Simulation summary

Formula  Space group  System  Functional  Remark  Result
Sc4InGaC2  P-6m2  -  DFT (r2SCAN)  -  Drude plasma frequency 4.07 eV; r.m.s. Fermi speed 5.67 ×10⁵ m/s; interconnect figure of merit ρλ 23.0 ×10⁻¹⁶ Ω m²; smallest principal plasma frequency 0.38 eV; maximum plasma energy ħω_p 4.98 eV; best-axis ρλ 15.4 ×10⁻¹⁶ Ω m²
YCrB₄  Pbam  temperature: 300, mass of: B, mass: 70.0  Boltzmann equation in r²SCAN, with B's mass set to 70  without scattering by electrons or spins  orientation-averaged phonon thermal conductivity at 300 K from the Boltzmann transport equation using r²SCAN and a modified mass for one element 21.94 W/mK; largest eigenvalue of κ_lat (r2SCAN, phonon BTE, T = 300 K, one element's mass altered) 24.97 W/mK; r2SCAN BTE phonon thermal conductivity κ_ph in the direction of poorest heat conduction at 300 K, with one element assigned a different mass 20.12 W/mK; κ_L,max/κ_L,min at 300 K (r²SCAN, BTE, mass of one element modified) 1.24; r2SCAN BTE isotope-pure κ_ph at T = 300 K, averaged over directions, with one element assigned a different mass 27.55 W/mK; κ_ph,a (300 K, r2SCAN BTE, modified mass for one atomic species) 24.97 W/mK
V₂Co₉Zn  P4/mmm  -  DFT (r2SCAN)  -  mean Bader basin volume V_Bader of V 9.1 Å3; mean Bader basin volume V_Bader of Co 11.5 Å3; mean Bader basin volume V_Bader of Zn 10.8 Å3
NaCr3Se3  P63/m  -  DFT (r2SCAN)  -  separation of the two highest valence bands in the VBM spin channel 0.03 eV
MgTaRuPt  F4̄3m  -  DFT-PBEsol  -  density of states within about 0.2 eV of the Fermi energy 0.782 states/eV per atom; ⟨v_F⟩ 3.245 10⁵ m/s
a-B₀.₄₅Si₀.₃₂Zr₀.₂₃O₁.₂₉₁N₀.₃₂₃  -  -  r²SCAN+rVV10  a learned potential made the glass  mean Born effective charge of boron 2.26 e; mean Born effective charge of nitrogen -2.18 e; mean Born effective charge of oxygen -1.91 e; mean Born effective charge of silicon 3.45 e; mean Born effective charge of zirconium 4.62 e
KScO₂  P6₃/mmc  -  HSE06+BSE  -  binding energy E_b of the lowest-energy direct exciton 0.839 eV; optical gap (lowest bright exciton) 5.209 eV; index of refraction at 589 nm (excitons included) 2.031
MnAl  Pmma  -  DFT (r2SCAN)  -  ρλ figure of merit along the worst transport axis 28.9 ×10⁻¹⁶ Ω m²
Ag3(SO4)F  P-43m  holes  r²SCAN + spin-orbit coupling  The undoped crystal's own electrons and holes change the coefficient by 10 μV/K or more up to 10¹⁸ per cm³ at 900 K, and the second set's often at heavier doping and lower temperature too. Those values hang on the gap, and on giving electrons and holes the same relaxation time. r2SCAN usually makes a gap too narrow. HSE06 gives these bands a gap of 2.55 eV  maximum PF/τ at 300 K 15 ×10¹⁰ W/(m K² s); maximum PF/τ at 600 K 44 ×10¹⁰ W/(m K² s); maximum PF/τ at 900 K 58 ×10¹⁰ W/(m K² s)
TiSe₃  P2₁/m  (100) surface, top layer Se, then Ti, from the bulk band edges  hybrid DFT (HSE06)  -  surface ionization potential 4.88 eV
SrPdTeO₆  P312  -  DFT (r2SCAN)  -  magnetic moment 0.00 μB per atom
YPd2F8  C2/m  -  DFT (r2SCAN)  -  elastic modulus c11 90.2 GPa; elastic modulus c12 34.9 GPa; elastic modulus c13 24.5 GPa; elastic modulus c22 131 GPa; elastic modulus c23 23.6 GPa; elastic modulus c33 65.2 GPa
La₃SnN  R3̄m  -  DFT-PBEsol  -  volumetric mass density 7.12 g/cc; formation energy with respect to competing phases 30 meV atom⁻¹; DOS at E_F 0.84 per eV per atom
Ti2V4Al3  C2/m  -  DFT (r2SCAN)  -  avg. Bader charge (Ti) 0.82 e; avg. Bader charge (V) 0.01 e; avg. Bader charge (Al) -0.55 e
KRbIn₂As₂O  Cm  -  hybrid DFT (HSE06)  -  highest zone-center phonon frequency of the computed cell 590.7 cm^-1; Rb₂In₂As₂O–K₂In₂As₂O mixing energy (C2/m endmembers as reference) 1.401 meV atom⁻¹
AuCr₄S₈  F4̄3m  -  DFT (r2SCAN)  -  position of the reflectivity dip 690 nm; reflectance R(λ_dip) 20 %
NaP₃O₈  C2/m  -  hybrid DFT (HSE06)  -  shortest P–X distance (X in the first shell) 1.462 angstrom; maximum distance from P to its first-shell neighbors 1.696 angstrom
LiHgGaF₆  P3̄1c  -  hybrid DFT (HSE06)  -  computed VBM–CBM gap 4.75 eV
AlB₂PAs₂  Imm2  -  DFT (r2SCAN)  -  lowest zone-center optical phonon frequency (negative if imaginary) 158.4 cm^-1; κ_l,avg (300 K) 102.1 W/mK; isotropic average of the lattice thermal conductivity tensor at 300 K in the absence of isotopic disorder 103.1 W/mK
V2Ru5Ir  Amm2  -  DFT (r2SCAN)  -  Drude plasma frequency 4.88 eV; r.m.s. Fermi speed 3.48 ×10⁵ m/s; interconnect figure of merit ρλ 7.86 ×10⁻¹⁶ Ω m²; smallest principal plasma frequency 4.28 eV; maximum plasma energy ħω_p 5.80 eV; best-axis ρλ 5.46 ×10⁻¹⁶ Ω m²
NaLi5Sn4  R3m  -  DFT (r2SCAN)  -  Drude plasma frequency 2.72 eV; r.m.s. Fermi speed 5.16 ×10⁵ m/s; interconnect figure of merit ρλ 36.8 ×10⁻¹⁶ Ω m²; smallest principal plasma frequency 2.45 eV; maximum plasma energy ħω_p 2.84 eV; best-axis ρλ 36.0 ×10⁻¹⁶ Ω m²
Zr₃IrNi₂Zn₃  P6̄2m  -  DFT-PBEsol  -  lowest zone-center optical phonon frequency (negative if imaginary) 98.99 cm^-1; phonon-limited basal-plane resistivity at 300 K 56.68 uOhm cm; c-axis electron-phonon resistivity at 300 K 54.31 uOhm cm; electron-phonon mass enhancement parameter λ 0.547; electron MFP at 300 K 3.037 nm
ThTa₆Cl₁₈  R3̄  -  r²SCAN+rVV10  -  cell volume per atom 25.6 A^3/atom
Rb₂VCl₄F  P4/mmm  -  r²SCAN+U+rVV10 shifted to the HSE06 gap  -  long-wavelength refractive index 1.63; high-frequency dielectric constant ε_∞ 2.67; RI at 589 nm 1.66; Δn(λ → ∞) 0.091; birefringence at 589 nm 0.102; Abbe value 36